Calculated properties

We ran DFT-HSE06 on Li2CaSiS4 [I-42m] and found that its volume of the unit cell (16 atoms) is 309.0 Å³.
When EuTa2WS6 [Amm2] is calculated with DFT-r2SCAN, the unit cell volume is 839.2 Å³, the number of formula units Z is 4 and the volume per atom is 20.98 Å³.
We ran DFT-r2SCAN on Sc5Ir19P12 [P-62m] and found that its unit cell volume is 529.9 Å³ and its number of formula units Z is 1.
When Pd3S4Cl2 [C2/m] is calculated with rev-vdW-DF2, the conventional cell volume is 364.5 Å³ and the number of formula units Z is 2.
We ran DFT (LDA) on α-TiCl3 and found that its unit cell volume (hexagonal axes, Z = 6) is 491.3 Å³ and its volume per atom is 20.47 Å³.
We ran DFT-r2SCAN on HfTiSiS2 [P4/nmm] and found that its unit cell volume is 165.5 Å³ and its number of atoms in the cell is 10.
When MgSi [P2_1/m] is calculated with DFT-r2SCAN, the conventional cell volume (Z = 2) is 76.18 Å³ and the volume per atom is 19.05 Å³.
We ran DFT-HSE06 on MnAu6Ag2 [C2/m] and found that its cell volume (18 atoms) is 313.8 Å³.
We ran PET-OMAD-S (machine-learned potential) on δ-AuSn [P63/mmc] and found that its conventional cell volume is 89.98 Å³ and its number of atoms in the cell is 4.
When InGaTe2 [P63mc] is calculated with r²SCAN+rVV10, the conventional cell volume (8 atoms) is 262.9 Å³ and the volume per atom is 32.86 Å³.
When In4Ga2AsSb5 [P3m1] is calculated with DFT-PBEsol, the cell volume (Z = 1) is 377.8 Å³.
When MgAl2 [P-3m1] is calculated with DFT (LDA), the unit cell volume is 53.15 Å³ and the number of atoms in the cell is 3.
When Ti2NbAl3 [P-3m1] is calculated with DFT-PBEsol, the volume of the conventional unit cell (6 atoms) is 96.28 Å³.
When ErPdGa [Pnma] is calculated with DFT-PBE, the unit-cell volume (Z = 4) is 233.6 Å³ and the volume per atom is 19.47 Å³.
When Li2Cu2HfSe4 [P-42m] is calculated with DFT-PBE, the unit cell volume is 209.4 Å³ and the number of atoms in the cell is 9.
We ran DFT-PBEsol on Cd2SnGeAs4 [I-42m] and found that its unit cell volume is 423.3 Å³ and its number of formula units Z is 2.
We ran MACE-MPA-0 (machine-learned potential) on Be4TeO3 [P-43m] and found that its unit cell volume (Z = 1) is 81.13 Å³ and its volume per atom is 10.14 Å³.
We ran PET-OMat-S (machine-learned potential) on LaLuB6C6 [R3m] (remark: doubtful: it relaxed to a cell whose proportions differ from the given one's by over 8%) and found that its unit cell volume (hexagonal axes, Z = 3) is 418.1 Å³.
When MgSc2Ge2 [P4/mbm] is calculated with PET-OMat-S (machine-learned potential), the unit cell volume is 195.3 Å³ and the number of formula units Z is 2.
When CdSb [Pbca] is calculated with PET-OMATPES (a learned potential that was trained on r²SCAN), at its own relaxed structure and not DFT's, the volume of the conventional unit cell (Z = 8) is 471.2 Å³.
When Sr2MgS3 [P-3m1] is calculated with DFT-PBEsol, the unit cell volume is 139.9 Å³, the number of atoms in the cell is 6 and the volume per atom is 23.31 Å³.
When ScFe2CP [Cmcm] is calculated with DFT-r2SCAN, the cell volume V (20 atoms) is 241.8 Å³ and the volume per atom is 12.09 Å³.
When UO2(O2)·4H2O [C2/c] is calculated with DFT-r2SCAN, the unit-cell volume (Z = 4) is 665.0 Å³.
When Tl3NpSn2Te6 [C2/m] is calculated with r²SCAN+rVV10, the cell volume is 817.7 Å³ and the number of formula units Z is 2.
When Cd2InBi [P4/mmm] is calculated with DFT (LDA), the unit cell volume (4 atoms) is 96.79 Å³.
When BaCuH [R-3m] is calculated with r²SCAN+rVV10, the unit cell volume (hexagonal axes) is 398.5 Å³, the number of formula units Z is 6 and the volume per atom is 22.14 Å³.
When Sc4AlN5 [C2/m] is calculated with MACE-MPA-0 (machine-learned potential), the unit-cell volume is 218.5 Å³ and the number of formula units Z is 2.
We ran OFR2 on HfIn2Ga [I-4m2] and found that its conventional cell volume is 159.5 Å³ and its number of formula units Z is 2.
When RbLuW2O8 [P-3m1] is calculated with DFT-HSE06, the unit cell volume (12 atoms) is 242.5 Å³ and the volume per atom is 20.21 Å³.
When CaZnPt2F12 [P-1] is calculated with DFT-PBEsol, the unit-cell volume is 208.1 Å³ and the number of formula units Z is 1.
When Ba2TiSnO6 [Fm-3m] is calculated with rigid-ion Morse (force field), the cell volume V (40 atoms) is 536.0 Å³.
When Na2PbPuCl8 [P2/m] is calculated with r²SCAN+U, the cell volume (12 atoms) is 352.4 Å³.